DFT results

[DFT-r2SCAN] TiRuIrGa in F-43m: shear modulus = 134 GPa, E = 342 GPa, Poisson coefficient = 0.27, density = 12.2 g/cm^3, bulk modulus (K) = 249 GPa, universal elastic anisotropy index = 0.01